Computed values

1. K₂Pu₃O₈(SeO₃)₂ (P1̄): r2SCAN+U unit cell volume (Z = 1) 353.6 Å³
2. LaRu₂Si₂ (I4/mmm): DFT (r2SCAN) unit cell volume (Z = 2) 178.5 Å³
3. ZrNb₂H₄ (I4₁/a): DFT (PBE) unit cell volume (28 atoms) 275.4 Å³, volume per atom 9.837 Å³
4. KSrSb (P4/nmm): DFT (PBEsol) unit cell volume (Z = 2) 256.7 Å³, volume per atom 42.78 Å³
5. CaPd2PtB (P4/mmm): DFT (r2SCAN) unit cell volume (Z = 1) 78.20 Å³
6. IrMn (P4/mmm): DFT (r2SCAN) unit cell volume 27.36 Å³, number of atoms in the cell 2
7. BaPb4SnS6 (C2/m): PET-MAD-S 1.6 (machine-learned potential) unit cell volume (Z = 2) 661.6 Å³, volume per atom 27.57 Å³
8. Sr₂UNpS₆ (P2₁/c): r2SCAN+rVV10 unit cell volume 522.8 Å³, number of formula units Z 2
9. Rb₂GeOSe₂ (P1̄): r2SCAN+rVV10 unit cell volume (12 atoms) 361.8 Å³
10. CsCuF₃ (I4/mcm): DFT (r2SCAN) unit cell volume (Z = 4) 328.5 Å³, volume per atom 16.42 Å³
11. Ti2TaNbC4 (P4mm): HISS unit cell volume 83.63 Å³, number of formula units Z 1
12. Ca₃AlN₃ (P2₁/c): DFT (r2SCAN) unit cell volume 407.1 Å³, number of atoms in the cell 28, volume per atom 14.54 Å³
13. CdInGaSe₄ (P222): DFT (r2SCAN) unit cell volume 194.1 Å³, number of atoms in the cell 7, volume per atom 27.73 Å³
14. rubidium iron molybdate (P3̄): r2SCAN+U+rVV10 unit cell volume (Z = 1) 193.4 Å³
15. kesterite CZTSe: DFT (r2SCAN) unit cell volume (16 atoms) 369.7 Å³, volume per atom 23.10 Å³
16. Sr2AgHg (Amm2): DFT (PBEsol) unit cell volume 249.5 Å³, number of formula units Z 2, volume per atom 31.18 Å³